Task: estimate the GGA-PBE result for Sr2SbF (P4/mmm).
Answer: cell volume V (Z = 1) 121.0 Å³

Task: estimate the PET-OMat-S (machine-learned potential) result for PbSe2Sn (P4/nmm, #129).
Answer: cell volume (Z = 2) 231.5 Å³ and volume per atom 28.94 Å³